DFT results

According to DFT-r2SCAN, La$_{3}$Cu$_{2}$Sn$_{2}$ [Immm] has a Fermi-level DOS projected onto La 5d orbitals (per eV per La atom) of 0.83, a Fermi-level DOS projected onto La 4f orbitals (per eV per La atom) of 0.068, a Fermi-level DOS projected onto Cu 3d orbitals (per eV per Cu atom) of 0.068, a Fermi-level DOS projected onto Sn 5s orbitals (per eV per Sn atom) of 0.013 and a Fermi-level DOS projected onto Sn 5p orbitals (per eV per Sn atom) of 0.25.

At the DFT-r2SCAN level, Pt3Cu12Au [P4/mmm] shows a Fermi-level DOS projected onto Pt 5d orbitals (per eV per Pt atom) of 0.22, a Fermi-level DOS projected onto Cu 3d orbitals (per eV per Cu atom) of 0.13 and a Fermi-level DOS projected onto Au 5d orbitals (per eV per Au atom) of 0.048.

According to DFT-r2SCAN, Mg8Pd2Zn [C2/m] has a Fermi-level DOS projected onto Pd 4d orbitals (per eV per Pd atom) of 0.086 and a Fermi-level DOS projected onto Zn 3d orbitals (per eV per Zn atom) of 0.004.

At the r2SCAN+rVV10 level, Ba2AuTe2F2 [P-4m2] shows a Fermi-level DOS projected onto Ba 5d orbitals (per eV per Ba atom) of 0.11, a Fermi-level DOS projected onto Au 5d orbitals (per eV per Au atom) of 0.45, a Fermi-level DOS projected onto Te 5s orbitals (per eV per Te atom) of 0.016, a Fermi-level DOS projected onto Te 5p orbitals (per eV per Te atom) of 1.04 and a Fermi-level DOS projected onto F 2p orbitals (per eV per F atom) of 0.020.

At the DFT-r2SCAN level, ZrMnAu6 [C2/m] shows a Fermi-level DOS projected onto Zr 4d orbitals (per eV per Zr atom) of 1.00, a Fermi-level DOS projected onto Mn 3d orbitals (per eV per Mn atom) of 0.27 and a Fermi-level DOS projected onto Au 5d orbitals (per eV per Au atom) of 0.080.

According to DFT-r2SCAN, YMgZnIn [F-43m] has a Fermi-level DOS projected onto Y 4d orbitals (per eV per Y atom) of 0.44, a Fermi-level DOS projected onto Zn 3d orbitals (per eV per Zn atom) of 0.004, a Fermi-level DOS projected onto In 5s orbitals (per eV per In atom) of 0.035 and a Fermi-level DOS projected onto In 5p orbitals (per eV per In atom) of 0.17.

According to DFT-r2SCAN, Sc$_{4}$NiRh$_{2}$Au [R$\bar{3}$m] has a Fermi-level DOS projected onto Sc 3d orbitals (per eV per Sc atom) of 0.49, a Fermi-level DOS projected onto Ni 3d orbitals (per eV per Ni atom) of 0.52, a Fermi-level DOS projected onto Rh 4d orbitals (per eV per Rh atom) of 0.39 and a Fermi-level DOS projected onto Au 5d orbitals (per eV per Au atom) of 0.12.

According to DFT-r2SCAN, CaRh4As3 [P4/mmm] has a Fermi-level DOS projected onto Ca 3d orbitals (per eV per Ca atom) of 0.23, a Fermi-level DOS projected onto Rh 4d orbitals (per eV per Rh atom) of 0.51, a Fermi-level DOS projected onto As 4s orbitals (per eV per As atom) of 0.027 and a Fermi-level DOS projected onto As 4p orbitals (per eV per As atom) of 0.23.